- Hf2O3S (P4/nmm, #129): r2SCAN+rVV10 volume of the conventional unit cell 144.6 Å³, number of atoms in the cell 12
- KScSiO4 (P63): r2SCAN unit cell volume 234.3 Å³, number of formula units Z 2
- Na2LaBiTe4 (P2/m): PET-OMat-S (machine-learned potential) volume of the unit cell (Z = 1) 275.8 Å³
- TlPd3O4 (Fm-3m): r2SCAN conventional cell volume (64 atoms) 890.2 Å³
- SnGe (Pmna, #53): LDA unit cell volume 216.7 Å³, number of formula units Z 4
- AlPdTa (I4mm, #107): r2SCAN unit cell volume (6 atoms) 92.50 Å³, volume per atom 15.42 Å³
- Ni3Sn (P63/mmc): PBE unit cell volume 104.1 Å³, number of atoms in the cell 8
- NbInO4 (Cc, #9): HSE06 volume of the unit cell 584.5 Å³, number of formula units Z 8, volume per atom 12.18 Å³
- CdPb4Se3Te2 (Cm): HISS cell volume V (20 atoms) 595.7 Å³, volume per atom 29.78 Å³
- Ti2HfSSe5 (P3m1, #156): rev-vdW-DF2 volume of the unit cell 198.7 Å³, number of formula units Z 1
- LaVSn2O7 (Cmme): PBE+U unit cell volume 591.4 Å³, number of atoms in the cell 44
- Nb2Se (P4/nmm, #129): r2SCAN+rVV10 conventional cell volume (6 atoms) 114.1 Å³
- RhMnP (Pnma, #62): r2SCAN unit cell volume 160.4 Å³, number of formula units Z 4
- Hf3As2S3 (P-62m, #189): PET-OMat-S (machine-learned potential) volume of the conventional unit cell (Z = 1) 166.0 Å³
- CuWO3 (P4mm): r2SCAN unit cell volume 403.8 Å³, number of atoms in the cell 30
- Sr3AgFe2O8 (Pmm2): r2SCAN unit cell volume 176.5 Å³, number of atoms in the cell 14